First-principles data

crystal & symmetry & theory & result \\
\hline
IrBaSbO$_{6}$ & No. 149 & DFT (r2SCAN) & unit cell volume 140.4 Å³; number of atoms in the cell 9 \\
MoNbS$_{4}$ & No. 6 & r2SCAN+D3(BJ) & unit cell volume (6 atoms) 110.7 Å³; volume per atom 18.46 Å³ \\
Na2DyMoO4(PO4) & Ibca & DFT (r2SCAN) & unit cell volume 1489 Å³; number of atoms in the cell 104 \\
Bi$_{2}$TeSe & No. 156 & r2SCAN+rVV10 & unit cell volume 389.2 Å³; number of formula units Z 3; volume per atom 32.43 Å³ \\
SnSiP$_{2}$ & No. 122 & LAK & unit cell volume 372.6 Å³; number of formula units Z 4 \\
SnCa$_{6}$SiO$_{2}$ & No. 225 & DFT (r2SCAN) & unit cell volume (40 atoms) 867.4 Å³ \\
Li$_{8}$O$_{3}$S & No. 111 & DFT-PBEsol & unit cell volume (12 atoms) 167.9 Å³ \\
CdBi$_{2}$O$_{6}$ & No. 162 & r2SCAN+rVV10 & unit cell volume (Z = 1) 125.1 Å³ \\
Zn$_{4}$MgO$_{5}$ & No. 160 & DFT (LDA) & unit cell volume (hexagonal axes) 343.3 Å³; number of formula units Z 3 \\
WTa$_{2}$ & No. 129 & GAM & unit cell volume (6 atoms) 104.4 Å³ \\
Ga$_{2}$SrGe$_{2}$ & No. 164 & hybrid DFT (HSE06) & unit cell volume 117.1 Å³; number of formula units Z 1; volume per atom 23.41 Å³ \\
Sn$_{2}$ZnCa & No. 166 & DFT (r2SCAN) & unit cell volume (hexagonal axes, Z = 24) 2619 Å³ \\